formula & space group & case & functional & remark & result \\
\hline
Si3CGe2 & I-4m2 & -3.6% uniaxial strain along [110], other dimensions held & GFN1-xTB (tight binding) & - & softest optical mode frequency at q = 0 (negative if unstable) 77.42 1/cm \\
V-phase Sc$_{2}$AlSi$_{2}$ & - & - & r2SCAN meta-GGA & - & plasma frequency along the a axis 3.3 eV; plasma frequency ω$_{p}$ along c 3.4 eV \\
Nd$_{2}$CoGe$_{2}$ & C2/m, #12 & - & r2SCAN meta-GGA & - & Nd 5d orbital occupancy per atom 2.2; occupied Nd 5d band centre relative to E$_{F}$ -2.04 eV; Co 3d orbital occupancy per atom 7.8; occupied Co 3d band centre relative to E$_{F}$ -2.22 eV; Ge 4s orbital occupancy per atom 1.4; occupied Ge 4s band centre relative to E$_{F}$ -8.58 eV \\
IrCu2Zn8 & Immm & - & r2SCAN meta-GGA & - & ratio of absorption cross-section to particle volume for a small sphere suspended in water at wavelengths of 400 to 700 nm 16 μm²/μm³; ratio of absorption cross-section to particle volume for a small sphere suspended in water at wavelengths of 700 to 1350 nm 3.5 μm²/μm³ \\
C14 NdRe$_{2}$(10-11) slab & - & terminated by Re over NdRe & r2SCAN meta-GGA & - & workfunction 2.92 eV \\
Y$_{3}$Mg$_{3}$PdGe$_{2}$ & P-62m, #189 & - & r2SCAN meta-GGA & - & ħΩ_p 2.4 eV; ⟨v_F²⟩^(1/2) 0.42 ×10⁶ m/s; total density of states at E$_{F}$ (spin up + spin down) 0.26 per eV per atom; λ$_{ep}$ 0.20; transport EPC parameter 0.21; phonon energy at which the cumulative transport electron-phonon coupling reaches half its total 18 meV \\
Pd3CoPtNi5 & Pm & - & DFT (PBEsol) & - & magnetic moment per atom 0.63 Bohr magnetons per atom \\
ordered AgGa$_{0.5}$Al$_{0.5}$Se$_{2}$ & I-4, #82 & - & r2SCAN with spin–orbit coupling & - & a-axis electrical conductivity per relaxation time σ/τ of the undoped material at 900 K 0.0021 ×10¹⁸ per Ω m s; c-axis electrical conductivity per relaxation time σ/τ of the undoped material at 900 K 0.0022 ×10¹⁸ per Ω m s \\
ScMnRh$_{2}$(001) slab & P4/mmm, #123 & terminated by 2 Rh over ScMn & r2SCAN meta-GGA & - & workfunction 4.23 eV \\
V4O5F7 & P1 & - & HSE06 hybrid DFT & - & MFP below which phonons contribute 50% of κ$_{lat}$ at 300 K (HSE06, BTE) 7.3 nm; τ$_{4ph}$⁻¹/τ$_{tot}$⁻¹ for heat-carrying phonons at T = 300 K (HSE06, Boltzmann equation) 12.0 % \\
calcium (111)/dimolybdenum carbide (110) interface & - & - & r2SCAN+rVV10 & - & ideal work of separation (W$_{sep}$) 2.47 J/m2; W$_{adh}$ (upper limit 2 × metal surface energy) 1.12 J/m2; θ$_{c}$ 0 deg; interlayer distance at the interface 1.92 Å \\
Ga$_{5}$B$_{3}$N$_{6}$As$_{2}$ & P3m1, #156 & - & DFT (PBEsol) & - & softest optical mode frequency at q = 0 (negative if unstable) 27.75 1/cm \\
C$_{3}$H$_{5}$N$_{5}$O$_{3}$Zn & Cc, #9 & - & r2SCAN+rVV10 & - & principal component of the electric field gradient at the zinc site -3.14 ×10²¹ V/m²; asymmetry parameter η of the Zn EFG tensor 0.83; absolute value of eQV_zz/h at the zinc nucleus 9.26 MHz; position of the highest-frequency peak in the zinc NQR spectrum 2.52 MHz \\
Zn$_{3}$InGaO$_{6}$ & R3m, #160 & - & r2SCAN meta-GGA & signs depend on the cell's orientation & second-order non-linear optical coefficient d33 -3.49 pm/V; second-order non-linear optical coefficient d31 0.65 pm/V; second-order non-linear optical coefficient d22 -0.30 pm/V \\
Sr$_{2}$Au$_{4}$In$_{3}$Sn & P-4m2, #115 & - & r2SCAN meta-GGA & - & V/N 25.1 Å^3/atom \\
Ta2ReS5Se & Cm, monoclinic & sheet, 2 monolayers & rev-vdW-DF2 & doubtful & workfunction 6.11 eV \\